Calculated properties

compound, space group, case, method, r2SCAN-calculated critical temperature for superconductivity at an electron doping level of 0.05 per atom [K], r2SCAN superconducting transition temperature from anisotropic theory with 0.05 added electrons per atom [K], e-ph coupling parameter for 0.05 excess electrons per atom using the r²SCAN functional, "Allen-Dynes logarithmic average frequency ω_ln for n-type doping of 0.05 carriers per atom, calculated with r2SCAN [meV]"
GeO2, No. 217, "carriers: electrons, per-atom: 0.05", r2SCAN meta-GGA, 0.0, 0.0, 0.26, 36.3